When triclinic Na2Ni(SeO4)2·2H2O [No. 2] is calculated with r2SCAN+U, the distance to the convex hull is 0.0 meV/atom and the density ρ is 3.51 g/cm3.
When rhombohedral NpUO4 [No. 166] is calculated with r2SCAN+U, the distance to the convex hull is 7 meV/atom and the density ρ is 11 g/cm3.
We ran r2SCAN+U on trigonal CrGa2Ac3O9 [No. 164] and found that its distance to the convex hull is 2 meV/atom, its density ρ is 9.18 g/cm3 and its formation enthalpy with spin-orbit coupling is -3.092 eV per atom.
We ran r2SCAN meta-GGA on KSr2IrH8 [P-3m1] and found that its distance to the convex hull is 79 meV/atom, its cohesive energy per atom is 3.09 eV per atom, its density ρ is 4.31 g/cm3 and its formation enthalpy with spin-orbit coupling is -0.566 eV per atom.
We ran r2SCAN+U on Mn3(BO3)2 [Pnnm] and found that its distance to the convex hull is 0.0 meV/atom and its density ρ is 4.07 g/cm3. In experiments on it, the density is 3.98 g/cm³ (jimboite).
When Li2TeO3 [P-1] is calculated with r2SCAN+rVV10, the distance to the convex hull is 0.0 meV/atom, the cohesive energy per atom is 4.18 eV per atom, the density ρ is 3.99 g/cm3 and the formation enthalpy with spin-orbit coupling is -1.793 eV per atom.
We ran r2SCAN+U on monoclinic NpCdBa2O6 [No. 14] and found that its distance to the convex hull is 0.0 meV/atom and its density ρ is 7.52 g/cm3.
When trigonal Ba3Ge6O9N4 [No. 143] is calculated with r2SCAN meta-GGA, the distance to the convex hull is 1 meV/atom, the cohesive energy per atom is 5.13 eV per atom and the density ρ is 5.07 g/cm3.
We ran r2SCAN+U on cubic PuLaK2O6 [No. 225] and found that its distance to the convex hull is 13 meV/atom and its density ρ is 5.53 g/cm3.
We ran r2SCAN+rVV10 on monoclinic In3Tl2I5 [No. 12] and found that its distance to the convex hull is 46 meV/atom, its cohesive energy per atom is 2.55 eV per atom, its density ρ is 5.58 g/cm3 and its formation enthalpy with spin-orbit coupling is -0.514 eV per atom.
We ran r2SCAN+rVV10 on C14H19ClO [P21/m] and found that its distance to the convex hull is 111 meV/atom, its cohesive energy per atom is 4.65 eV per atom and its density ρ is 1.29 g/cm3.
When Sr3TeO4I2 [Amm2] is calculated with r2SCAN meta-GGA, the distance to the convex hull is 0.0 meV/atom, the cohesive energy per atom is 4.48 eV per atom, the density ρ is 5.04 g/cm3 and the formation enthalpy with spin-orbit coupling is -2.319 eV per atom.